crystal & symmetry & theory & result \\
\hline
InGaAl2N4 & P-4m2 & MACE-MPA-0+D3(BJ) (machine-learned potential) & conventional cell volume 94.23 Å³; number of formula units Z 1 \\
MgZn4CdTe6 & C2 & MACE-MPA-0 (machine-learned potential) & conventional cell volume (Z = 2) 760.8 Å³; volume per atom 31.70 Å³ \\